Computed values

DFT-PBEsol predicts that Hf<sub>2</sub>ZrNiSi<sub>4</sub> (Pmm2, orthorhombic) has a cell volume V of 127.8 Å³ and a number of formula units Z of 1. DFT-r2SCAN gives CaHfIr (P4/nmm, tetragonal) a cell volume V of 146.5 Å³ and a number of atoms in the cell of 6. DFT-r2SCAN predicts that CuHgBe<sub>2</sub>AlTe<sub>5</sub> (C222, orthorhombic) has a cell volume V (40 atoms) of 1072 Å³. DFT-PBEsol predicts that TiRhAs (F-43m, cubic) has a cell volume V (Z = 4) of 198.0 Å³ and a volume per atom of 16.50 Å³. r²SCAN+D4 gives BaCu<sub>2</sub>Te<sub>2</sub> (Pnma, orthorhombic) a cell volume V of 510.0 Å³, a number of atoms in the cell of 20 and a volume per atom of 25.50 Å³. DFT-PBEsol gives Sc2PtO2 (I4/mmm) a cell volume V of 140.0 Å³ and a number of formula units Z of 2. DFT-r2SCAN predicts that anti-ThCr2Si2-type La<sub>2</sub>BiO<sub>2</sub> has a cell volume V of 236.9 Å³ and a number of formula units Z of 2. DFT-PBEsol gives Mg<sub>4</sub>Ag<sub>3</sub>PdSb<sub>4</sub> (P-43m, cubic) a cell volume V (12 atoms) of 263.6 Å³. revPBE gives orthorhombic dibarium silicate a cell volume V of 474.6 Å³, a number of atoms in the cell of 28 and a volume per atom of 16.95 Å³. DFT-r2SCAN gives CoRh4Pt5 (Pmmm) a cell volume V (Z = 1) of 143.5 Å³ and a volume per atom of 14.35 Å³. r²SCAN0 gives vacancy-ordered double perovskite rubidium hexachlorohafnate a cell volume V (Z = 4) of 1056 Å³ and a volume per atom of 29.32 Å³. DFT-r2SCAN predicts that Ta<sub>5</sub>NbC<sub>3</sub> (P31m, trigonal) has a cell volume V of 124.7 Å³, a number of formula units Z of 1 and a volume per atom of 13.85 Å³.